Calculated properties

compound  symmetry  theory  reflectance (450 nm) [%]  reflectance (550 nm) [%]  reflectance (633 nm) [%]  reflectance (650 nm) [%]
Nb$_{6}$Mo$_{2}$Ga  P$\bar{3}$m1, #164  r2SCAN  54  59  64  65
SrAg$_{3}$Al$_{2}$  Cmcm, #63  r2SCAN  54  59  62  61
YRuGa  Pnma, #62  r2SCAN  51  50  56  57
CoPd$_{2}$S$_{4}$  Imma, #74  r2SCAN  44  51  50  50
Ni$_{4}$PtZn$_{5}$  P4/mmm, #123  r2SCAN  44  56  62  63
6H-perovskite NaBa$_{3}$Ru$_{2}$O$_{9}$  -  r2SCAN  24  22  16  16
La$_{3}$Ni$_{8}$Al  R3m, #160  r2SCAN  53  54  55  55
CaPt$_{2}$GeSi  P4/nmm, #129  r2SCAN  46  60  60  62
LaRhPt  P$\bar{6}$m2, #187  r2SCAN  56  59  58  58
Pd$_{3}$In$_{2}$Bi$_{2}$  R$\bar{3}$m, #166  r2SCAN+rVV10  47  54  56  56
ZrTiPd14  P4/mmm  r2SCAN  59  62  62  62
Y$_{6}$PdP$_{2}$Se$_{3}$  C2/m, #12  r2SCAN  26  21  24  26
Hf2NbC3  P-3m1  r2SCAN  39  37  31  31
Ni$_{6}$Sn$_{2}$P  P$\bar{6}$2m, #189  r2SCAN  52  59  61  61
La$_{4}$YMg$_{2}$  R$\bar{3}$m, #166  r2SCAN  64  67  68  68
ZrNiAl-type GdPdAl  -  r2SCAN  46  50  53  54
AgPaS3  Pmc21  r2SCAN  32  37  38  39
Mo$_{9}$NiSi$_{6}$  I$\bar{4}$2m, #121  r2SCAN  52  58  60  61
Er$_{3}$Pd$_{7}$P$_{4}$  C2/m, #12  r2SCAN  43  42  44  43
Ba4IrAg2  C2/m  r2SCAN  45  43  46  46
TiV2Al4  I4/mmm  r2SCAN  42  49  53  52
BaMg$_{4}$AuZn$_{2}$  R$\bar{3}$m, #166  r2SCAN  73  74  68  67
ScZnSn$_{2}$  P4/mmm, #123  r2SCAN  61  65  69  69
Ba$_{5}$Pt$_{2}$Ag  I4/mcm, #140  r2SCAN  34  47  47  49